Calculated properties

Within PET-OMAD-S (machine-learned potential), tetragonal BeSnSb₂ (I4̄2d) is found to have a volume of the unit cell of 439.4 Å³ and a number of formula units Z of 4.
ZrInSe (P4/nmm) was studied in SCAN+rVV10, where its volume of the unit cell (Z = 2) equals 129.1 Å³ and its volume per atom equals 21.51 Å³.
Within PBEsol, Fe6TlGe (P4/mmm) is found to have a volume of the unit cell (8 atoms) of 100.5 Å³.
orthorhombic Cu₂GeTe₃ (Imm2) was studied in r²SCAN+rVV10, where its volume of the unit cell equals 316.6 Å³ and its number of formula units Z equals 2.
orthorhombic ordered Zr₀.₂₅Ti₀.₇₅ (Pmmn) was studied in r²SCAN, where its volume of the unit cell equals 150.9 Å³ and its number of atoms in the cell equals 8.
hexagonal GaAlBN₃ (P6₃mc) was studied in PBE+D3(BJ), where its volume of the unit cell equals 160.5 Å³, its number of formula units Z equals 2 and its volume per atom equals 13.38 Å³.
Within r²SCAN, monoclinic LaP₂ (Cc) is found to have a volume of the unit cell (48 atoms) of 1117 Å³.
Within PBEsol, trigonal La₇Mg₂N₈ (P3̄m1) is found to have a volume of the unit cell (17 atoms) of 288.8 Å³.
Within PET-OMat-S (machine-learned potential), monoclinic NiPdSi₂ (P2₁) is found to have a volume of the unit cell (Z = 2) of 104.1 Å³.
Al2In2NAs2Sb (Pmm2) was studied in PBE, where its volume of the unit cell (Z = 1) equals 188.5 Å³.
monoclinic CdZnNb₂O₇ (C2) was studied in PBE, where its volume of the unit cell equals 329.6 Å³ and its number of formula units Z equals 2.
Within LDA, cubic LaPdSn (F4̄3m) is found to have a volume of the unit cell of 302.6 Å³ and a number of atoms in the cell of 12.
hexagonal BaBi (P6̄m2) was studied in r²SCAN, where its volume of the unit cell equals 183.8 Å³, its number of atoms in the cell equals 4 and its volume per atom equals 45.95 Å³.
Within TM, hexagonal MnTe (P6₃/mmc) (remark: not the ground state) is found to have a volume of the unit cell (Z = 2) of 87.23 Å³.
trigonal Na₆Mn₂AlO₃F₇ (P3m1) was studied in r²SCAN+U, where its volume of the unit cell equals 232.2 Å³ and its number of atoms in the cell equals 19.
cubic ordered W₀.₁₂₅Mo₀.₈₇₅ (Fm3̄m) was studied in MACE-MPA-0 (machine-learned potential), where its volume of the unit cell equals 524.7 Å³ and its number of atoms in the cell equals 32.